rhombohedral Mn₅O₈ (space group R-3m)
functional: r2SCAN+U
crystal density: 4.81 g cm⁻³
energy above the convex hull of competing phases: -2 meV atom⁻¹
measured: Mn5O8 (monoclinic, C2/m): density = 4.85 g/cm³ (293 K)

rhombohedral Mo₃Ta₂ (space group R-3m)
functional: GGA-PBEsol
crystal density: 13.35 g cm⁻³
avg. NN distance rNN: 2.724 Å
a-axis lattice constant: 4.488 Å
lattice parameter c: 13.89 Å
mean distance d_avg of the 14 nearest atoms from the Ta site: 2.941 Å

orthorhombic CoF₄K (space group Cmcm)
functional: r2SCAN+U
crystal density: 2.86 g cm⁻³
energy above the convex hull of competing phases: 44 meV atom⁻¹

hexagonal Ga₃Ir₂Th₃Zn (space group P-62m), without spin polarization
functional: r²SCAN
crystal density: 11.90 g cm⁻³
atomisation energy per atom: 5.47 eV per atom
N(EF): 0.373 per eV per atom